First-principles data

compound & symmetry & theory & result \\
\hline
MnPdTe & F-43m & DFT-PBE & unit cell volume (Z = 4) 253.1 Å³ \\
Ca2MgN2 & Cmc2_1, #36 & r²SCAN+rVV10 & cell volume 292.4 Å³; number of formula units Z 4 \\
NTa & P-6m2, #187 & DFT-r2SCAN & unit cell volume (Z = 9) 197.6 Å³; volume per atom 10.98 Å³ \\
Ir3V & P6_3/mmc, #194 & r²SCAN+SOC & cell volume (8 atoms) 110.2 Å³; volume per atom 13.77 Å³ \\
Ga2AlAs3 & I-4m2 & DFT-PBEsol & cell volume (12 atoms) 273.3 Å³ \\
Bi2Ca3O7 & Cmc2_1, #36 & DFT-r2SCAN & unit cell volume 708.5 Å³; number of atoms in the cell 48 \\
As2In2KORb & Cm, #8 & PET-MAD-S 1.6 (machine-learned potential) & unit cell volume 374.7 Å³; number of atoms in the cell 14; volume per atom 26.77 Å³ \\
fcc Ag & - & DFT-PBE & unit-cell volume (4 atoms) 71.30 Å³; volume per atom 17.82 Å³ \\
In2PSb & P3m1, #156 & PBE+D3(BJ) & unit cell volume (4 atoms) 119.7 Å³ \\
CuKSe & P6_3/mmc, #194 & PET-MAD-S 1.6 (machine-learned potential) & volume of the conventional unit cell 145.6 Å³; number of formula units Z 2; volume per atom 24.26 Å³ \\
HfZrSn2As2 & P4mm & DFT-HSE06 & unit-cell volume 128.4 Å³; number of atoms in the cell 6 \\
Bi2O3 & Fd-3m, #227 & rev-vdW-DF2 & cell volume 1424 Å³; number of atoms in the cell 80 \\
MgHgZnTe3 & P3m1 & DFT-PBEsol & unit cell volume 191.2 Å³; number of formula units Z 1 \\
C3RuTi3 & P4/mmm, #123 & DFT-r2SCAN & unit-cell volume (Z = 1) 76.79 Å³; volume per atom 10.97 Å³ \\
Ge2IrPdRu4 & P-4m2, #115 & DFT-PBEsol & conventional cell volume 109.7 Å³; number of formula units Z 1; volume per atom 13.71 Å³ \\
B6Fe21Nb2 & Fm-3m, #225 & DFT-r2SCAN & unit cell volume 1233 Å³; number of atoms in the cell 116 \\
Pb2ZrNbO6 & Fm-3m & PET-MAD-S 1.6 (machine-learned potential) & volume of the unit cell (40 atoms) 552.1 Å³ \\
GaPW2 & P4mm, #99 & DFT (LDA) & volume of the unit cell 56.71 Å³; number of atoms in the cell 4 \\
O7P2V & Fdd2, #43 & r²SCAN+U & volume of the unit cell (80 atoms) 1027 Å³; volume per atom 12.84 Å³ \\
AgCl2CsILi & P2_1, #4 & DFT-PBEsol & volume of the conventional unit cell (12 atoms) 376.7 Å³ \\
Ga2SSn & I-42d, #122 & DFT-PBEsol & unit cell volume 395.0 Å³; number of atoms in the cell 16; volume per atom 24.69 Å³ \\
TaW3Se6Te2 & Pm & PBE+D3(BJ) & unit cell volume 255.6 Å³; number of formula units Z 1 \\
Al8CoPtRh4Ru2 & I4mm, #107 & PET-OMat-S (machine-learned potential) & unit-cell volume (32 atoms) 430.2 Å³ \\
Mg6CdBi & P-6m2 & DFT-PBEsol & conventional cell volume (8 atoms) 188.5 Å³; volume per atom 23.56 Å³ \\